When SiO2 [C2] (biaxial ε∥ = -2.4%, (010) plane) is calculated with SevenNet-0+D3(BJ) (machine-learned potential), the wavenumber of the lowest-lying optical phonon at the Brillouin zone centre (negative if imaginary) is 34.25 cm⁻¹.
When NaHgBiF6 [P3] is calculated with DFT (r2SCAN), the wavenumber of the lowest-lying optical phonon at the Brillouin zone centre (negative if imaginary) is 55.80 cm⁻¹, the mean clamped-ion dielectric constant is 3.093, the orientationally averaged refractive index in the long-wavelength limit is 1.759 and the signed birefringence (nε − nω) is 0.048.
We ran DFT (r2SCAN) on Rb2ThAu2Se4 [C2/m] and found that its wavenumber of the lowest-lying optical phonon at the Brillouin zone centre (negative if imaginary) is 24.95 cm⁻¹.
We ran PET-OMat-S (machine-learned potential) on CdBeZn2S4 [P3m1] (on the lattice of MgBeZn2S4) and found that its wavenumber of the lowest-lying optical phonon at the Brillouin zone centre (negative if imaginary) is 41.85 cm⁻¹.
When VPd2Zn [P4/mmm] is calculated with DFT (PBEsol), the wavenumber of the lowest-lying optical phonon at the Brillouin zone centre (negative if imaginary) is 110.0 cm⁻¹.
We ran hybrid DFT (HSE06) on Sc3As2S [Immm] (at 20 gigapascals) and found that its wavenumber of the lowest-lying optical phonon at the Brillouin zone centre (negative if imaginary) is 115.8 cm⁻¹.
When Rb2LiTlI4 [P2/m] is calculated with DFT (r2SCAN) (remark: doubtful: two programs disagree under PBEsol), the wavenumber of the lowest-lying optical phonon at the Brillouin zone centre (negative if imaginary) is -102.9 cm⁻¹.
When TiMn2Ga [Fm-3m] is calculated with DFT (PBEsol) (remark: doubtful), the wavenumber of the lowest-lying optical phonon at the Brillouin zone centre (negative if imaginary) is 215.3 cm⁻¹.
When GaTaO4 [Cmmm] is calculated with vdW-DF2, the wavenumber of the lowest-lying optical phonon at the Brillouin zone centre (negative if imaginary) is 76.44 cm⁻¹.
When Ni2AlSi [Fm-3m] is calculated with SevenNet-l3i5 (machine-learned potential), the wavenumber of the lowest-lying optical phonon at the Brillouin zone centre (negative if imaginary) is 110.4 cm⁻¹.
When Ag3In2Ge [P6/mmm] is calculated with MACE-MPA-0 (machine-learned potential), the wavenumber of the lowest-lying optical phonon at the Brillouin zone centre (negative if imaginary) is -42.01 cm⁻¹.
When Ag2Rh3Zn [P4/mmm] is calculated with hybrid DFT (HSE06) (remark: doubtful), the wavenumber of the lowest-lying optical phonon at the Brillouin zone centre (negative if imaginary) is 64.09 cm⁻¹.
We ran DFT (r2SCAN) on L12 PtPd3 (-3% biaxial strain in (001), no Poisson relaxation) and found that its wavenumber of the lowest-lying optical phonon at the Brillouin zone centre (negative if imaginary) is 147.9 cm⁻¹.
When ordered Hf0.5Zr0.5PS [Imm2] is calculated with PET-MAD-S 1.6 (machine-learned potential), the wavenumber of the lowest-lying optical phonon at the Brillouin zone centre (negative if imaginary) is 113.7 cm⁻¹.
We ran N12 on YCuOSe [P4/nmm] (at 10 gigapascals) and found that its wavenumber of the lowest-lying optical phonon at the Brillouin zone centre (negative if imaginary) is 102.3 cm⁻¹, its mean clamped-ion dielectric constant is 8.065, its orientationally averaged refractive index in the long-wavelength limit is 2.840 and its signed birefringence (nε − nω) is -0.231.
When Au2SiTe3 [Cmc21] is calculated with HSE06+D3, the wavenumber of the lowest-lying optical phonon at the Brillouin zone centre (negative if imaginary) is 25.26 cm⁻¹.